Calculated properties

Crystal; Symmetry; System; Functional; Result; measured
RbN3 (rubidium azide); C2/m; -; r2SCAN+rVV10; "mass per unit volume 2.99 g/cm^3; signed distance to the hull of all other phases (positive above) 17 meV/atom; cohesion energy 4.03 eV per atom"; RbN3 (tetragonal, I4/mcm): density 2.79 g/cm³ (298 K)
CsIO3 (cesium iodate); Pmn21; carriers: both; a calculation of masses (PBEsol's bands fitted to HSE06's, with spin-orbit coupling); "m_e* (HSE06, lightest direction) 0.50 mₑ; HSE06 conduction-band effective mass in the heavy-mass direction 1.16 mₑ; m*_DOS,e (HSE06) 0.68 mₑ; assured m*_DOS,e (HSE06) 0.68 mₑ; electron Fermi-surface complexity factor calculated with the HSE06 hybrid functional 1.0; assured n-type complexity factor calculated with the HSE06 hybrid functional 1.0"; -
MgMn2S3; P63/mcm; -; r2SCAN; "maximum altermagnetic spin splitting 0.79 eV; average AM spin splitting 0.141 eV; energy by which the lowest altermagnetic ordering is favored over its best non-AM competitor 12.2 meV per magnetic atom"; -
CuGeNb3Ti; C2; -; PBEsol; V/N 16 A^3/atom; -